Simulation summary

At the r²SCAN level, Co2GaSb (C2/m) shows a volume of the conventional unit cell of 235.4 Å³, a number of formula units Z of 4 and a volume per atom of 14.71 Å³.
According to HSE, La2O9Tc3 (P-3c1, trigonal) has a volume of the conventional unit cell (28 atoms) of 358.1 Å³.
According to r²SCAN+rVV10, Cd3Mg2Se4Te (R3m) has a volume of the conventional unit cell (hexagonal axes) of 861.0 Å³, a number of formula units Z of 3 and a volume per atom of 28.70 Å³.
At the r²SCAN+rVV10 level, NbRhSn (F-43m, cubic) shows a volume of the conventional unit cell (12 atoms) of 232.8 Å³.
At the r²SCAN+U level, LiMn3O6 (Cm) shows a volume of the conventional unit cell of 192.8 Å³, a number of formula units Z of 2 and a volume per atom of 9.640 Å³.
According to r²SCAN, Cs5MnO4 (P-1, triclinic) has a volume of the conventional unit cell of 555.4 Å³ and a number of atoms in the cell of 20.
At the GGA-PBE level, TaNbRu2 (P4/mmm) shows a volume of the conventional unit cell of 64.27 Å³ and a number of formula units Z of 1.
According to r²SCAN, D022 titanium trialuminide has a volume of the conventional unit cell (Z = 2) of 125.2 Å³.
At the PET-OMat-S (machine-learned potential) level, ScTa (P-3m1, trigonal) shows a volume of the conventional unit cell of 82.88 Å³, a number of formula units Z of 2 and a volume per atom of 20.72 Å³.
According to GGA-PBE, HfIrSi (P213, cubic) has a volume of the conventional unit cell (Z = 4) of 217.2 Å³ and a volume per atom of 18.10 Å³.
At the r²SCAN level, NiP2Th2 (P63/mmc, hexagonal) shows a volume of the conventional unit cell (Z = 2) of 208.8 Å³.
At the r²SCAN level, ThCoSi (I41md) shows a volume of the conventional unit cell of 231.5 Å³ and a number of atoms in the cell of 12.
At the SevenNet-l3i5 (machine-learned potential) level, Hf3Sb2Ta3 (Pmm2, orthorhombic) shows a volume of the conventional unit cell (Z = 1) of 161.5 Å³.
According to GGA-PBEsol, Ag2Br5In (Cmcm, orthorhombic) has a volume of the conventional unit cell of 969.4 Å³ and a number of atoms in the cell of 32.
According to GGA-PBE, Ba2BiO6Sm (C2/m, monoclinic) has a volume of the conventional unit cell of 336.0 Å³ and a number of atoms in the cell of 20.
According to PET-OMat-S (machine-learned potential), FeCoNiPb (F-43m) has a volume of the conventional unit cell (Z = 4) of 228.1 Å³.
According to rVV10, Br4I2NbO2Ta (Cm, monoclinic) has a volume of the conventional unit cell of 559.5 Å³ and a number of formula units Z of 2.
According to PET-OMAD-S (machine-learned potential), Mg2PbSe2Te (Immm, orthorhombic) has a volume of the conventional unit cell (Z = 2) of 302.6 Å³ and a volume per atom of 25.22 Å³.
At the r²SCAN+rVV10 level, TaO2(ClO2) (P21) shows a volume of the conventional unit cell (12 atoms) of 152.9 Å³.
At the r²SCAN level, AuBa2Tl (Cmcm, orthorhombic) shows a volume of the conventional unit cell (16 atoms) of 561.0 Å³.
At the r²SCAN level, Be3P2 (beryllium phosphide) (P-3m1, trigonal) shows a volume of the conventional unit cell (Z = 1) of 61.00 Å³.
At the GGA-PBEsol level, Ge4Ti3Zr2 (P21/c, monoclinic) shows a volume of the conventional unit cell (Z = 2) of 299.8 Å³.
According to vdW-DF3-opt2, HfZrAu2 (P4mm) has a volume of the conventional unit cell of 77.46 Å³ and a number of formula units Z of 1.
According to GGA-PBEsol, AlC3Ta4 (P63/mmc, hexagonal) has a volume of the conventional unit cell (16 atoms) of 201.8 Å³ and a volume per atom of 12.61 Å³.
According to GGA-PBE, InLi3Na8Pb4 (P-6m2, hexagonal) has a volume of the conventional unit cell (16 atoms) of 476.6 Å³.
According to r²SCAN, HfMgZn2 (Cmcm, orthorhombic) has a volume of the conventional unit cell of 571.2 Å³ and a number of atoms in the cell of 32.
At the GGA-PBEsol level, As3B2Ga2N (Cm, monoclinic) shows a volume of the conventional unit cell of 240.8 Å³ and a number of formula units Z of 2.
At the r²SCAN level, C2Re3Tc (P-6m2, hexagonal) shows a volume of the conventional unit cell (6 atoms) of 68.94 Å³ and a volume per atom of 11.49 Å³.
According to TM, GeNi5Si (P4/mmm, tetragonal) has a volume of the conventional unit cell (7 atoms) of 79.73 Å³ and a volume per atom of 11.39 Å³.
At the r²SCAN level, Al16Pd7Zr6 (Fm-3m, cubic) shows a volume of the conventional unit cell of 1890 Å³, a number of formula units Z of 4 and a volume per atom of 16.29 Å³.
At the PET-OMat-S (machine-learned potential) level, In2NTi6 (P-3m1, trigonal) shows a volume of the conventional unit cell of 147.5 Å³ and a number of formula units Z of 1.
At the MACE-MPA-0 (machine-learned potential) level, SeTeZn2 (P-4m2, tetragonal) shows a volume of the conventional unit cell of 214.0 Å³ and a number of formula units Z of 2.